Formula, Functional, Remark, Result
C2/c Li3TaO4(001) on F-43m CdS(100), r2SCAN+rVV10, -, work of separation 0.77 J/m²; shortest distance across 2.21 Å; interface dipole 0.21 eV
CaTiO3(001) (orthorhombic perovskite structure) covered by Ga(010), r2SCAN+rVV10, this method failed a lab check: a work of adhesion's change between two substrates, work of separation 0.86 J/m²; work of adhesion (at most twice the metal's surface energy) 0.86 J/m²; contact angle 110 degrees
bilayer Ca3Cu2O4Br2, r2SCAN+rVV10, -, work of separation 0.292 J/m²; shear stiffness 24.4 GPa/nm; gap between the layers' outermost nuclei 2.720 Å
Fm-3m PbTe(100) on F-43m BeSe(100), r2SCAN+rVV10, -, work of separation 0.454 J/m²; shortest distance across 2.49 Å; interface dipole -1.39 eV
TiO2(101) (rutile structure) covered by Sb(0001), r2SCAN+rVV10, this method failed a lab check: a work of adhesion's change between two substrates, work of separation 0.30 J/m²; work of adhesion (at most twice the metal's surface energy) 0.30 J/m²; contact angle 90 degrees
"Im-3m W(110) on Fm-3m NbN(100), lattice match 2", r2SCAN+rVV10, -, work of separation 3.67 J/m²; shortest distance across 2.20 Å; contact potential 1.87 eV
P4/mcc TaTe4(100) on P-4m2 InGaSb2(100) [zincblende (110)], r2SCAN+rVV10, this method failed a lab check: work of separation, work of separation 0.455 J/m²
"Fm-3m CdF2(110) on Cmc21 Si2N2O(110), fit 2", r2SCAN+rVV10, -, work of separation 2.08 J/m²; shortest distance across 1.63 Å; interface dipole -1.35 eV
P63/mmc MoS2(0001) on Pca21 CoAsS(120), r2SCAN+rVV10, -, work of separation 0.32 J/m²; shortest distance across 2.63 Å; interface dipole 0.06 eV
I4/mmm In(001) on P4/nmm HfSiS(001), r2SCAN+rVV10, -, work of separation 0.448 J/m²; shortest distance across 2.95 Å; contact potential -0.698 eV
C2/m Ga2O3(100) on R-3m CuGaO2(01-12), r2SCAN+rVV10, -, work of separation 1.67 J/m²; shortest distance across 1.95 Å; interface dipole -0.307 eV
P63/mmc WSe2(0001) on P63/mmc LaSeF(0001), r2SCAN+rVV10, -, work of separation 0.23 J/m²; shortest distance across 2.90 Å; interface dipole -0.15 eV
P21/m TaSe3(10-1) on Fm-3m Rb2TeCl6(111), r2SCAN+rVV10, this method failed a lab check: work of separation, work of separation 0.19 J/m²
P21/c La2SiO5(010) on Pa-3 MgSe2(100), r2SCAN+rVV10, -, work of separation 0.701 J/m²; shortest distance across 1.95 Å; interface dipole -0.977 eV
I4/mmm Mn3Ga(112) on C2/c CaGa4O7(100), r2SCAN+rVV10, this method failed a lab check: work of separation, work of separation 1.70 J/m²
"Pm-3m HoMg(110) on Fd-3m TiW(110) [bcc (110)], lattice match 2", r2SCAN+rVV10, -, work of separation 2.85 J/m²; shortest distance across 2.85 Å; contact potential -0.986 eV